Calculated properties

| Compound | Symmetry | Case | Theory | Remark | Result | expt. |
|---|---|---|---|---|---|---|
| orthorhombic C₆H₇ClIN | Pca2₁, #29 | - | r2SCAN+rVV10 | - | electrons per atom (filled shells, C 2p) 2.9; band centre from the valence band top (filled shells, C 2p) -4.70 eV; electrons per atom (filled shells, H 1s) 0.6; band centre from the valence band top (filled shells, H 1s) -6.33 eV; electrons per atom (filled shells, N 2p) 3.9; band centre from the valence band top (filled shells, N 2p) -7.71 eV | - |
| monoclinic AgCl₆RbY | C2, #5 | - | r2SCAN+rVV10 | - | distance to the next valence band of its spin 0.20 eV | - |
| LN-type O₃SnZn | - | Na substituting for Sn, 12.5% Na doping | HISS | doubtful | calculated widest gap near the Fermi level 2.605 eV | undoped O3SnZn (R3c): band gap = 3.4 eV |
| C10H24Ga2I6P2 | P-1 | - | r2SCAN+rVV10 | - | mean Bader basin volume (Ga) 14.8 Å³; mean Bader basin volume (C) 10.6 Å³; mean Bader basin volume (P) 11.3 Å³; mean Bader basin volume (H) 6.8 Å³; mean Bader basin volume (I) 51.2 Å³ | - |
| tetragonal Ir₃Mg₂NiSi₄ | P4̄m2, #115 | - | r2SCAN | - | field gradient Vzz (Mg) 0.83 ×10²¹ V/m²; field gradient's asymmetry (Mg) 0.07; quadrupole coupling size (Mg) 3.97 MHz; highest NQR line (Mg) 1.19 MHz | - |
| trigonal SrMg₂Sb₂(0001) grown on tetragonal SnO₂(100) | - | - | r2SCAN+rVV10 | - | work of separation 1.10 J/m²; shortest distance across 1.95 Å; interface dipole -2.03 eV | - |
| orthorhombic F₆SrZr | Cmme, #67 | O substituting for F, 8m site at (0, 0.08, 0.15) | HSE06 | - | transition level above valence band (0/-1) 3.59 eV; transition level below conduction band (0/-1) 5.13 eV | - |
| bixbyite In₂O₃ | Ia3̄, #206 | Mg–Al defect pair (Mg_In–Al_In) | r2SCAN | the host may rearrange around Al_In–Mg_In(+1) | binding energy (positive if they attract) (Al_In(+1) + Mg_In(0) → Al_In–Mg_In(+1)) 0.24 eV | - |
| orthorhombic IrMo₂Ni | Pmm2, #25 | - | PBEsol | - | volume 13.7 Å³ per atom | - |
| V5Ru | Cmmm | - | r2SCAN | metallic, and in good metals electrons carry most of the heat | electronic thermal conductivity by Wiedemann Franz at 300 K 47 W/(m K); bulk over shear modulus 3.64; longitudinal sound speed 6.38 km/s; transverse sound speed 2.86 km/s; mean sound speed 3.23 km/s; Debye temperature 407 K; minimum lattice thermal conductivity 1.2 W/(m K) | - |
| SrLi2GeS2Se2 | C2 | - | r2SCAN+rVV10 | - | hole mass (harmonic mean over directions) 0.729 m_e | - |
| tetragonal BInIr₂Ni | P4/mmm, #123 | - | r2SCAN | - | interband ε2 (0.5 eV) 44; interband ε2 (0.75 eV) 41; interband ε2 (1 eV) 34; interband ε2 (1.25 eV) 31; interband ε2 (1.5 eV) 24; interband ε2 (2 eV) 18 | - |